| Compound | Space group | System | lab value | Theory | Remark | Result |
|---|---|---|---|---|---|---|
| CaMn2SnO6 | R3, rhombohedral | - | - | r2SCAN+U | - | highest mode slope 3.0 cm-1/GPa; highest mode Gruneisen parameter 0.71; least Gruneisen parameter of modes from 50 cm-1 0.5; bulk modulus 142 GPa |
| Zr3Mn2In | P4/mmm, tetragonal | - | - | r²SCAN | - | formation energy -0.15 eV/atom |
| Ca5Zn3 | I4/mcm, tetragonal | - | - | r²SCAN | - | calculated band gap 0.00 eV |
| ruthenium aluminide (111) [Pm-3m] grown on calcium molybdate (001) [I41/a] | - | - | - | r2SCAN+rVV10 | - | shortest distance across 1.88 Å; interface dipole 0.595 eV |
| Al31Bi2Sb15As16 | P1, triclinic | - | - | HSEsol | - | net magnetic moment 0.00 μB/atom |
| Cd2V3O8 | C2/m, monoclinic | - | - | HSE | doubtful: it includes the strain energy of another functional's geometry | formation energy -2.21 eV/atom |
| MgGeSe2 | P-3m1, trigonal | - | - | r²SCAN | - | bulk over shear modulus 1.69; longitudinal sound speed 4.86 km/s; transverse sound speed 2.79 km/s; mean sound speed 3.10 km/s; Debye temperature 330 K; minimum lattice thermal conductivity 0.74 W/(m K) |
| SrHfTaIr2 | I-4m2, tetragonal | - | - | r²SCAN | - | interband ε2 (3 eV) 10; interband ε2 (5 eV) 9.7 |
| BaLa2O4 | Cmcm, orthorhombic | - | - | r²SCAN | - | energy above hull 40 meV/atom; cohesive energy 6.43 eV/atom; density 6.18 g/cm³ |
| MgGaAlSeSTe2 | P1 | +1.5% biaxial strain in the (010) plane | - | GW (G0W0 from r2SCAN) | - | calculated smallest direct gap 3.270 eV |
| SrCaCu(PO4)2 | P-1, triclinic | - | - | r2SCAN+U | - | volume 12.5 Å³/atom |
| zinc tin arsenide (101) [I-42d] grown on titanium dioxide (110) [P42/mnm] | - | - | - | r2SCAN+rVV10 | - | work of separation 0.40 J/m²; shortest distance across 2.07 Å; interface dipole -0.26 eV |
| Li2Si | R-3m, rhombohedral | - | - | HSE06 + SOC | - | undoped conductivity over relaxation time (a, 300 K) 520 ×10¹⁸ per Ω m s; undoped conductivity over relaxation time (a, 600 K) 520 ×10¹⁸ per Ω m s; undoped conductivity over relaxation time (a, 900 K) 520 ×10¹⁸ per Ω m s; undoped conductivity over relaxation time (c, 300 K) 140 ×10¹⁸ per Ω m s; undoped conductivity over relaxation time (c, 600 K) 140 ×10¹⁸ per Ω m s; undoped conductivity over relaxation time (c, 900 K) 140 ×10¹⁸ per Ω m s |
| TbCl2F | C2/c | - | - | r²SCAN | - | electron density of states mass 3.5 m_e; effective density of conduction states at 300 K 1.7e+20 per cm³; distance to the next conduction band 0.06 eV; hole mass 2.1 m_e; hole density of states mass 6.0 m_e; effective density of valence states at 300 K 3.7e+20 per cm³ |
| galena (PbS) | - | - | zone-centre TO phonon = 65 cm⁻¹ (cubic) | optB88-vdW | - | TO phonon at Γ 61.1 cm⁻¹ |
| Cs2Ag2TiS4 | P42/mcm | on the r2SCAN+rVV10 structure | - | DD-RSH-CAM with spin-orbit coupling | - | calculated least direct gap 3.94 eV |
| Hg4SeS3 | Pmn21, orthorhombic | - | - | r2SCAN+rVV10 | without LO-TO splitting | highest zone-center phonon frequency 280 cm-1 |
| a-Si40N40O20 | - | Se substitutional on N, mean value for the sites sampled | - | HSE | this method failed its lab check in oxides; a learned potential made the glass; often metastable; the carrier often lies away from the defect | transition level above valence band (+2/+1) 0.02 eV; transition level below conduction band (+2/+1) 4.67 eV |
| KNiScCl6 | P312 | - | - | r2SCAN+U+rVV10 | - | effective density of valence states at 300 K 4.8e+20 per cm³; distance to the next valence band of its spin 0.00 eV; distance to the valence top of the other spin 0.25 eV |
| K2Pt(PO4)2 | P-3, trigonal | - | - | r²SCAN | - | energy above hull 21 meV/atom; cohesive energy 4.84 eV/atom; density 4.10 g/cm³; formation energy with spin-orbit coupling -2.018 eV/atom |
| Ga3AlN4 | P-43m | - | - | r²SCAN | - | band edge's slope at 300 K (valence edge at a fixed lattice) 0.15 meV/K; band edge's zero point shift (valence edge at a fixed lattice) 132 meV; band edge's shift at 300 K (valence edge at a fixed lattice) 157 meV |
| AsS2 | C2, monoclinic | - | - | r2SCAN + SOC | - | undoped Seebeck coefficient (best conducting, 900 K) 549 μV/K; undoped Seebeck coefficient (second, 900 K) 579 μV/K; undoped Seebeck coefficient (third, 900 K) -958 μV/K |
| SrAs | P-62m | (10-10) surface, ending in Sr over 2 As, Sr and Sr2As2 | - | r2SCAN+rVV10 | - | tensile surface stress averaged over directions -0.4 N/m |
| Sr-åkermanite (Sr2MgSi2O7) | P-421m, tetragonal | - | formation enthalpy = -3.3309 eV/atom (298 K) | r²SCAN | - | formation energy -3.25 eV/atom |